DFT-PBEsol run on PtBaF (space group R-3m, rhombohedral) finished: volume of the conventional unit cell (hexagonal axes) = 404.0 Å³, number of formula units Z = 6
DFT-r2SCAN run on PtRaBr5Cl (space group Cm, monoclinic) finished: volume of the conventional unit cell = 503.8 Å³, number of formula units Z = 2, volume per atom = 31.49 Å³
DFT-r2SCAN run on La23PtAl72 (space group P-6m2) finished: volume of the conventional unit cell = 2122 Å³, number of formula units Z = 1, volume per atom = 22.10 Å³
DFT-r2SCAN run on Ti8Hf (space group I4/mmm, tetragonal) finished: volume of the conventional unit cell = 322.6 Å³, number of atoms in the cell = 18
DFT-PBE run on SnSi2Ge3 (space group Imm2, orthorhombic) finished: volume of the conventional unit cell = 292.7 Å³, number of formula units Z = 2
PET-MAD-S 1.6+D3(BJ) (machine-learned potential) run on FrLiMgTeSe (space group C2221) finished: volume of the conventional unit cell (20 atoms) = 625.7 Å³, volume per atom = 31.28 Å³
MACE-MPA-0 (machine-learned potential) run on Co3PtNi2Cu2Al8 (space group I4mm) finished: volume of the conventional unit cell = 397.5 Å³, number of formula units Z = 2, volume per atom = 12.42 Å³
DFT-r2SCAN run on Sr8Cs2S9 (space group R-3m, rhombohedral) finished: volume of the conventional unit cell (hexagonal axes, Z = 3) = 1727 Å³
SevenNet-l3i5+D3(BJ) (machine-learned potential) run on Mo2SSe3 (space group P-3m1, trigonal) finished: volume of the conventional unit cell = 233.2 Å³, number of formula units Z = 2
DFT-HSE06 run on Sn2Pb2MgS5 (space group R3m, rhombohedral) finished: volume of the conventional unit cell (hexagonal axes, Z = 3) = 719.9 Å³
DFT-PBE run on Mg4GdCa3 (space group Im-3m, cubic) finished: volume of the conventional unit cell = 483.5 Å³, number of formula units Z = 2
DFT-r2SCAN run on AlFeCaSrO5 (space group P212121, orthorhombic) finished: volume of the conventional unit cell = 451.8 Å³, number of formula units Z = 4
EAM (force field) run on CuAl (space group Pmmn, orthorhombic) (remark: doubtful: it relaxed to a cell whose proportions differ from the given one's by over 8%) finished: volume of the conventional unit cell = 58.09 Å³, number of atoms in the cell = 4
HSEsol run on Ta2MoZn (space group P4/mmm) finished: volume of the conventional unit cell = 64.04 Å³, number of atoms in the cell = 4
HSEsol run on CdCuAs (space group P63mc, hexagonal) finished: volume of the conventional unit cell = 121.4 Å³, number of formula units Z = 2
DFT-r2SCAN run on V2MgS6 (space group C2/m, monoclinic) finished: volume of the conventional unit cell (Z = 2) = 415.1 Å³
DFT-r2SCAN run on CuNiIr (space group I4mm, tetragonal) finished: volume of the conventional unit cell (6 atoms) = 73.20 Å³
DFT (LDA) run on WRu6Al5 (space group Cmmm) finished: volume of the conventional unit cell = 317.5 Å³, number of formula units Z = 2
DFT-PBEsol run on Mg3Ba2Ge (space group R-3m, rhombohedral) finished: volume of the conventional unit cell (hexagonal axes) = 517.8 Å³, number of atoms in the cell = 18
DFT-r2SCAN run on Al5ZnSc6 (space group Cmmm, orthorhombic) finished: volume of the conventional unit cell (Z = 2) = 457.4 Å³
DFT-PBEsol run on LaKO2 (space group R-3m, rhombohedral) finished: volume of the conventional unit cell (hexagonal axes, Z = 3) = 218.5 Å³, volume per atom = 18.21 Å³
DFT-PBEsol run on B2 NiMn (space group Pm-3m) finished: volume of the conventional unit cell (Z = 1) = 23.63 Å³
DFT-PBEsol run on Si3C (space group R-3m, rhombohedral) finished: volume of the conventional unit cell (hexagonal axes, 24 atoms) = 346.6 Å³
r2SCAN+D3(BJ) run on Al5P3Sb2 (space group R3m, rhombohedral) finished: volume of the conventional unit cell (hexagonal axes) = 706.3 Å³, number of atoms in the cell = 30, volume per atom = 23.54 Å³
DFT-PBEsol run on TaSbO5 (space group I4mm) finished: volume of the conventional unit cell (Z = 2) = 257.8 Å³
r2SCAN+D3(BJ) run on SnGa4Sb2Te (space group Fmm2, orthorhombic) finished: volume of the conventional unit cell = 2777 Å³, number of atoms in the cell = 96
DFT-PBEsol run on FeCo2Ni (space group P2/m) finished: volume of the conventional unit cell = 42.33 Å³, number of formula units Z = 1
DFT-r2SCAN run on Mg8S5Se3 (space group P3m1) finished: volume of the conventional unit cell (16 atoms) = 383.9 Å³
DFT-PBEsol run on CaAg (space group Cmcm) finished: volume of the conventional unit cell (Z = 4) = 203.0 Å³
DFT-r2SCAN run on Ru3Mg4Ca4H22 (space group P-43m, cubic) finished: volume of the conventional unit cell = 315.8 Å³, number of formula units Z = 1, volume per atom = 9.570 Å³
LAK run on ScYN2 (space group P4/mmm, tetragonal) finished: volume of the conventional unit cell (Z = 1) = 53.84 Å³, volume per atom = 13.46 Å³
r2SCAN+rVV10 run on BaCu4Al8 (space group I4/mmm) finished: volume of the conventional unit cell (Z = 2) = 413.4 Å³